Computed values

Cu3VSe2S2 in Cmm2, no. 35 / AM05 / excess enthalpy over a mechanical mixture of P-43m Cu3VSe4 and P-43m Cu3VS4 -2.456 meV per atom